Formula & Symmetry & Case & Theory & Result \\
\hline
V2MoO4 & P4122 & - & r2SCAN+U & ΔH_f -2.17 eV/atom \\
NiGe2P3 & Imm2 & - & r2SCAN & V_zz(Ni) 4.64 ×10²¹ V/m²; quadrupole asymmetry parameter for nickel 0.94; magnitude of the Ni quadrupole coupling constant 18.2 MHz; highest Ni NQR frequency 10.3 MHz; V_zz(Ge) -2.72 ×10²¹ V/m²; quadrupole asymmetry parameter for germanium 0.19 \\
MnCo4Ga3 & Pmmm & neutral Ga monovacancy (V_Ga) (8-fold site), 32-atom cell & PBEsol & DOS near E_F (about ±0.4 eV) 0.739 states/eV per atom; degree of spin polarisation around E_F 24.42 %; net μ_spin per cell 16.34 μB; max. atomic spin moment m_s 2.817 μB \\
rock-salt MgS & Fm-3m & V on Mg's site & HSE06 & (+1/0) thermodynamic transition level above the valence band edge 1.26 eV; donor ionization energy (+1/0) 2.54 eV \\